Computed values

crystal; space group; case; method; remark; result
Rb2Ge2S5; C2/c, monoclinic; -; r²SCAN+rVV10; -; formation energy from the elements -0.9 eV/atom
Fm-3m HoAs(100) on Cmcm NaAlF4(010); -; -; r²SCAN+rVV10 with HSE06 band edges; "this method failed a lab check: a barrier's change between two metals on one substrate; 4f levels left out"; "n-type barrier height 2.72 eV; p-type barrier height 6.57 eV"
CsZn2AsH2; Cmcm, orthorhombic; -; r²SCAN shifted to the HSE06 gap; -; "n (E ∥ a, λ = 589 nm) 2.25; refractive index at 589 nm for light polarized along b 2.37; refractive index along the c axis at 589 nm 2.41"
Ba2PdCuP2; P-6m2; -; DFT (r2SCAN); -; phonon cutoff energy 36 meV
NpS3; P21/m; -; r²SCAN+rVV10; -; 46 component of the elastic stiffness tensor in Voigt notation 1.3 GPa
(11-20) HgZn2Se2Te surface; P3m1, trigonal; 4.2-Å-thick slab; BLYP+D3; doubtful: it includes the strain energy of another functional's geometry; specific surface energy 0.4 J m-2
Mg2ZnCdTe4; Pm, monoclinic; -; DFT (r2SCAN); -; volume per atom 33 Å³ per atom
(010) LiCa2Si3 surface; Pnnm, orthorhombic; Li termination above Ca; DFT (r2SCAN); -; workfunction 2.7 eV
Li5H4F; C2/m; -; hybrid DFT (HSE06); -; min. optical phonon freq. at Γ (imag. as negative) 232.1 cm⁻¹
Zr3Zn2In; P4/mmm, tetragonal; -; DFT (r2SCAN); -; "average QTAIM atomic volume of Zr 17.4 Å3; average QTAIM atomic volume of Zn 20.0 Å3; average QTAIM atomic volume of In 25.2 Å3"
amorphous La2Hf2O7; -; C on O's site, mean over sites; hybrid DFT (HSE06); "this method failed its lab check; a learned potential made the glass"; "effective correlation energy U for charge state +1 0.49 eV; effective correlation energy U for charge state 0 0.23 eV; effective correlation energy U for charge state -1 -0.24 eV"
SrEuZn2O2S2; P3m1, trigonal; -; DFT (r2SCAN); -; "strontium 4d density of states at the Fermi energy per eV per strontium atom 0.003; europium 5d density of states at the Fermi energy per eV per europium atom 0.017; europium 4f density of states at the Fermi energy per eV per europium atom 0.98; zinc 3d density of states at the Fermi energy per eV per zinc atom 0.00; oxygen 2p density of states at the Fermi energy per eV per oxygen atom 0.008; sulfur 3p density of states at the Fermi energy per eV per sulfur atom 0.005"